Computed values

formula, symmetry, case, theory, remark, work function φ [eV]
Sc2SbSe, Pmmn, (101) surface, r²SCAN, -, 4.22
La₂NiRhGe₄(100), "Amm2, no. 38", LaNiGe₂ termination above LaRhGe₂, r²SCAN, -, 3.85
Ho₃Al₂(101), "P4₂/mnm, no. 136", Ho termination above Al, r²SCAN, -, 3.34
SrPd₃O₄(100), "Pm3̄n, no. 223", a half-occupied layer of SrPd₂ termination above PdO₄, r²SCAN, -, 3.35
LaRh3Si2, Imma, "(110) surface, ending in Si over Rh", r²SCAN, -, 4.72
Ca₂Ir₂GaAl(001), "C2/c, no. 15", 6.2 Å thin film, HSE, -, 3.62
ScHfIr₂(110), "P4/mmm, no. 123", 4.4 Å thin film, HSE, -, 3.95
Sc4S, R-3m, (01-18) surface, r²SCAN+rVV10, -, 3.42
CaYPt₂(110), "Fm3̄m, no. 225", 7.3 Å thin film, HSEsol, -, 3.26
Hf₅CuPb₃(101̄0), "P6₃/mcm, no. 193", -, r²SCAN, -, 4.33
AlB₂, -, "film, in (101̄1) orientation,, ~10 Å thick", DFT-LDA, -, 4.51
Y₈SiTe₄Se₃(011̄2), "R3̄m, no. 166", 2 Y termination above Te₂Se₂, r²SCAN+rVV10, -, 2.65
Ir₄Si₅(100), "P2₁/m, no. 11", Si termination above IrSi, r²SCAN, -, 4.64
Zr2Sn, Pnma, "(100) surface, ending in Zr over Zr and Sn", r²SCAN, -, 3.60
RhSi, P21/c, (100) surface, r²SCAN, -, 5.07
YRh₃B₂(112̄1), "P6/mmm, no. 191", YRh₂B₂ termination above Rh, r²SCAN, -, 4.24
In₃Hf₆N₄(0001), "R3m, no. 160", -, r²SCAN, -, 3.96
L12 Ni₃Ga(110), -, 2 Ni termination above NiGa, r²SCAN, -, 4.29
hP12-WB₂(101̄0), "P6₃/mmc, no. 194", a half-occupied layer of B termination above W₂B₃, r²SCAN, -, 4.86
LiRh2Bi, Fm-3m, (111) surface, r²SCAN, -, 3.22
MoP₄(001), "C2/c, no. 15", 2 P termination above Mo, r²SCAN, -, 4.91
Nb₃Mo₂Ru(102), "P4/mmm, no. 123", -, r²SCAN, -, 4.16
Fe₄Ga(121), "I4/m, no. 87", Fe₄Ga termination above Fe₄Ga, r²SCAN, -, 4.76
Fe3Al2Si4, Cmcm, "(001) surface, ending in half a plane of FeSi2 over Fe", r²SCAN, -, 4.68
ScNiC₂(100), "P4/nmm, no. 129", ScNiC₂ termination above ScNiC₂, r²SCAN, -, 3.74
Hf₄Zr₂CN₅(010), "C2/m, no. 12", 9.6 Å thin film, r²SCAN, -, 2.99
Ti₂Fe₃Pt₄(001), "C2/m, no. 12", 15.3 Å thin film, BEEF-vdW, doubtful, 4.51
TmMn₄Si₂(100), "P4₂/mnm, no. 136", -, r²SCAN, -, 3.62
V₄AuAsN₂(112̄0), "P6̄m2, no. 187", 7.5 Å thin film, r²SCAN+SOC, -, 4.41
TmNi₂Al₃(112̄0), "P6/mmm, no. 191", a half-occupied layer of Al termination above Al, r²SCAN, -, 4.47
InSn₄(101̄0), "P6/mmm, no. 191", -, r²SCAN, -, 4.13
RuSi, Pnma, (001) surface, r²SCAN, -, 4.45